Simulation summary

SnHfO₄ (Cmmm) was studied in DFT-PBEsol, where its mh* (harmonic average over directions) equals 1.714 m₀, its arithmetic mean of the Voigt and Reuss shear moduli equals 96.07 GPa, its Hill Young's modulus EH equals 249.7 GPa, its VRH Poisson's ratio equals 0.299 and its longitudinal wave velocity of the polycrystalline aggregate equals 6.430 km/s.